DFT results

compound & space group & case & functional & result \\
\hline
Rb4Be3O5 & C2/c & - & DFT-r2SCAN & conduction-band effective mass 0.46 m0 \\
YZr2Co9 & R3m & - & DFT-r2SCAN & volume 13.7 Å³/atom \\
CuAlGeS4 & I-4 & at 600 K & DFT-r2SCAN & median phonon MFP for thermal transport 65 nm; median speed of heat-carrying phonons 2.9 km s⁻¹; median phonon scattering time for heat-carrying modes 21 ps \\
MgAs2Te2Se2 & R-3m & - & vdW-DF-cx & formation energy from the elements -0.39 eV per atom \\